Computed values

film of cubic SrZrO3 (110) on ZrOS (110)
functional: r2SCAN+rVV10 with HSE06 band edges
band offset VBM(film) − VBM(substrate): -1.25 eV
band offset CBM(film) − CBM(substrate): 0.11 eV

film of La2SiO5 (10-1) on K2HgO2 (001)
functional: r2SCAN+rVV10 with HSE06 band edges
band offset VBM(film) − VBM(substrate): -1.10 eV
band offset CBM(film) − CBM(substrate): 1.86 eV

film of LaBr3 (10-10) on BaO2 (001)
functional: r2SCAN+rVV10 with HSE06 band edges
band offset VBM(film) − VBM(substrate): -1.76 eV
band offset CBM(film) − CBM(substrate): -1.21 eV

film of KBiS2 (10-14) on Ge (110)
functional: r2SCAN+rVV10 with HSE06 band edges
band offset VBM(film) − VBM(substrate): -1.24 eV

film of AlP (111)B on YOF (0001), fit 2
functional: r2SCAN+rVV10 with HSE06 band edges
band offset VBM(film) − VBM(substrate): 2.40 eV
band offset CBM(film) − CBM(substrate): -2.00 eV

film of LiF (100) on MgBr2 (0001)
functional: r2SCAN+rVV10 with HSE06 band edges
band offset VBM(film) − VBM(substrate): -1.49 eV
band offset CBM(film) − CBM(substrate): 4.90 eV

F-43m GaSb(110) on Pnma GeS(100)
functional: r2SCAN+rVV10 with HSE06 band edges
band offset VBM(film) − VBM(substrate): 0.459 eV
band offset CBM(film) − CBM(substrate): -0.615 eV

film of InGaAs2 (100) [zincblende (110)] on AgInSe2 (110)
functional: HSE06
remark: not checked against measurements
band offset VBM(film) − VBM(substrate): 0.56 eV
band offset CBM(film) − CBM(substrate): 0.26 eV

film of LaCuOSe (100) on Ba2CaWO6 (110)
functional: r2SCAN+rVV10 with HSE06 band edges
band offset VBM(film) − VBM(substrate): 2.50 eV
band offset CBM(film) − CBM(substrate): 0.878 eV

F-43m AgI(110) on Fm-3m HgF2(110)
functional: r2SCAN+rVV10 with HSE06 band edges
band offset VBM(film) − VBM(substrate): 1.89 eV
band offset CBM(film) − CBM(substrate): 1.68 eV

film of ScAl3N4 (010) [wurtzite (11-20)] on Ta2O5 (100)
functional: r2SCAN+rVV10 with HSE06 band edges
band offset VBM(film) − VBM(substrate): 0.65 eV
band offset CBM(film) − CBM(substrate): 1.00 eV

P63mc CdS(10-10) on Cmc21 Cs2S3(110)
functional: r2SCAN+rVV10 with HSE06 band edges
band offset VBM(film) − VBM(substrate): -0.842 eV
band offset CBM(film) − CBM(substrate): -1.07 eV

Cmcm Sr2Ta2O7(010) on P63/mmc InGaO3(11-20)
functional: r2SCAN+rVV10 with HSE06 band edges
band offset VBM(film) − VBM(substrate): -0.60 eV
band offset CBM(film) − CBM(substrate): 0.46 eV

film of BaTe (100) on Ca3SnO (100)
functional: r2SCAN+rVV10 with HSE06 band edges
band offset VBM(film) − VBM(substrate): -2.39 eV
band offset CBM(film) − CBM(substrate): -0.586 eV

film of Ba5Ta4O15 (0001) on Ba5Nb4O15 (0001)
functional: r2SCAN+rVV10 with HSE06 band edges
band offset VBM(film) − VBM(substrate): -0.0624 eV
band offset CBM(film) − CBM(substrate): 0.185 eV

film of MgGeN2 (010) on Na2Te (110)
functional: r2SCAN+rVV10 with HSE06 band edges
band offset VBM(film) − VBM(substrate): -1.30 eV
band offset CBM(film) − CBM(substrate): 0.15 eV